Calculated properties

K₄Pu₃Se₈Zr (R3̄m) | r2SCAN+rVV10 | mean Bader basin volume V_Bader of K: 21.4 Å3 | mean Bader basin volume V_Bader of Pu: 22.1 Å3 | mean Bader basin volume V_Bader of Zr: 14.5 Å3 | mean Bader basin volume V_Bader of Se: 37.2 Å3
CrCoRh2 (I4/mmm) | r2SCAN (remark: metallic, and in good metals electrons carry most of the heat) | ratio of bulk modulus to shear modulus: 1.72 | vl: 5.86 km/s | shear wave velocity: 3.35 km/s | Debye-averaged speed of sound: 3.72 km/s | θ_Debye: 470 K | κph,min: 1.3 W/(m K)
O₈Pd₄Sr (R3̄m), 300 K | r2SCAN | phononic part of the thermal conductivity for heat flow along the crystallographic a axis: 11 W/(m K) | κ_lat (b axis): 11 W/(m K) | lattice thermal conductivity along [001]: 3.9 W/(m K)
R3̄m Y₂C (101̄4)/Pbam Ti₉Se₂ (100) interface | r2SCAN+rVV10 | work of separation (WoS): 2.58 J/m2 | shortest film–substrate distance: 2.05 Å | V_CPD: -1.18 eV
FeHfNiV (P4mm) | MS-B86bl (remark: doubtful: it includes the strain energy of another functional's geometry) | formation energy from the elements: -0.2 eV per atom
Pbcn BiVO₄ (010)/R3̄m Sb₂Te₃ (0001) interface | r2SCAN+rVV10 | work of separation (WoS): 0.317 J/m2 | shortest film–substrate distance: 3.11 Å | interfacial dipole: 0.351 eV
orthorhombic Sr2Si (Pnma), Na on Sr's site, site 4c at 0.15 0.25 0.58 | r2SCAN with HSE06 band edges | acceptor ionization energy (0/-): 0.01 eV | transition level ε(0/-) measured down from the CBM: 0.81 eV
Li7W5O16 (P1) | r2SCAN+U+rVV10, with HSE06's ε∞ | highest phonon frequency at Γ with the non-analytical term correction: 928 cm⁻¹ | total width of the hyperbolic bands: 557 cm⁻¹
LaRuY (P2₁/c) | r2SCAN | mean atomic volume: 29 Å3/atom
Al₃Ba₂Pd (P6₃/mmc) | r2SCAN | CIELAB lightness L*: 75 | a*: 1 | colour coordinate b*: -6 | C* (CIELAB color): 6
LiNi₂Pd₉Te₂ (P4/mmm) | r2SCAN | formation energy from the elements: -0.2 eV per atom
B₂O₆VZr (R3̄) | r2SCAN | mean atomic volume: 10 Å3/atom
In₂Pd₅ (Cccm) | r2SCAN | formation energy from the elements: -0.5 eV per atom
SiSeS (P21/c), P on Si's site, in the growth that favours it most | r2SCAN+rVV10 with HSE06 band edges | energy of formation for net charge +1 with the electron chemical potential at the VBM: -0.86 eV | energy of formation for net charge 0 with the electron chemical potential at the VBM: 1.06 eV | energy of formation for net charge -1 with the electron chemical potential at the VBM: 3.11 eV
(111) BHf₃In surface (Pm3̄m), outermost layer Hf₃In, subsurface B | r2SCAN | work function φ: 4.2 eV
pyrite-type ZnSe2 (Pa-3), holes | r2SCAN + spin-orbit coupling (remark: The undoped crystal's own electrons and holes change the coefficient by 10 μV/K or more up to 10¹⁸ per cm³ at 900 K, and the second set's often at heavier doping and lower temperature too. Those values hang on the gap, and on giving electrons and holes the same relaxation time. r2SCAN usually makes a gap too narrow. HSE06 gives these bands a gap of 1.64 eV) | thermoelectric power at 600 K and a carrier density of 1e+18 cm⁻³: 629 μV/K | thermoelectric power at 600 K and a carrier density of 1e+19 cm⁻³: 432 μV/K | thermoelectric power at 600 K and a carrier density of 1e+20 cm⁻³: 239 μV/K | thermoelectric power at 600 K and a carrier density of 1e+21 cm⁻³: 81 μV/K
La₅Sc₄Sn₄ (I4/m) | r2SCAN | bulk resistivity times mean free path along the axis where the product is largest: 102 ×10⁻¹⁶ Ω m² | transport spin polarization Pt: 48 %
Br₂Li₄NNa (R3̄m) | HSE06 | Debye characteristic temperature from elastic data: 352.9 K
VO(PO4) (P4/n), Nd on V's site | r2SCAN+rVV10 with HSE06 band edges (remark: 4f levels left out) | transition level ε(-/2-) measured from the VBM: 1.72 eV | transition level ε(-/2-) measured down from the CBM: 1.38 eV
Pd₃SbSr₂ (R3̄m) | r2SCAN | shear modulus G: 27.3 GPa | Young's modulus: 73.5 GPa | Poisson ratio: 0.35 | mass per unit volume: 7.78 g/cc | K: 78.9 GPa | universal anisotropy index A^U: 0.64
melilite-type Be₂GeLa₂O₇ | r2SCAN | refractive index n⊥ for polarisation normal to c: 1.929 | refractive index for polarisation parallel to the c-axis: 1.878
Fm3̄m TiN (100)/P6₃/mmc Co (0001) interface | r2SCAN+rVV10 | work of separation (WoS): 2.43 J/m2 | shortest film–substrate distance: 2.04 Å | V_CPD: -2.23 eV
CsF₆FeSc (C2) | r2SCAN+U | VBM offset between the two spin channels: 1.96 eV | conduction band edge splitting ΔEc between spin channels: 0.07 eV
MgRhAu (Cmcm) | r2SCAN | mean atomic volume: 16 Å3/atom
CGaTa₂ MAX phase (P6₃/mmc) | r2SCAN | Re(ε) at 633 nm: 4.7 | imaginary relative permittivity (2nk) at 633 nm: 16
Im3̄m Nb (110)/Pbam PbZrO₃ (100) interface | r2SCAN+rVV10 | shortest film–substrate distance: 2.09 Å | interfacial dipole: 1.04 eV
Cd₃MgSeTe₃ (R3m), shear strain of +2.4% between the [112̄0] and [0001] directions | PET-OMat-S (machine-learned potential) | lowest Γ-point phonon frequency excluding acoustic modes (imaginary reported as negative): 23.69 cm⁻¹
CsCu₂Sb₂ (C2/m), NM calculation | r2SCAN | bulk elastic modulus: 31 GPa
HfNbRu₂ (P4/mmm) | r2SCAN | Nb NQCC (absolute value): 3.65 MHz | highest ν_NQR(Nb): 0.608 MHz | EFG tensor eigenvalue Vzz for Ru: 1.24 ×10²¹ V/m² | EFG asymmetry (Ru): 0.00 | Ru NQCC (absolute value): 13.8 MHz | highest ν_NQR(Ru): 4.13 MHz
O₂₄P₆Ti₃W (R3), N-for-O substitution, Wyck. 9b, frac. coords. 0.18 0.72 0.83 | HSE06 | transition level ε(+/0) measured from the VBM: 1.73 eV | donor ionization energy (+/0): 2.20 eV | acceptor ionization energy (0/-): 2.22 eV | transition level ε(0/-) measured down from the CBM: 1.71 eV
Ga₂Ir₇La₃ (R3̄m) | r2SCAN | average partial charge on lanthanum by Bader partitioning: 1.54 e | average partial charge on iridium by Bader partitioning: -0.81 e | average partial charge on gallium by Bader partitioning: 0.52 e
Se₁₀W₄Zr (P3̄m1) | HSE06 | computed E_gap: 0.0 eV